First-principles data

Cs5BaI8 (I-4) was studied in r²SCAN+rVV10, where its calculated whole band gap of the insulating spin equals 4.62 eV.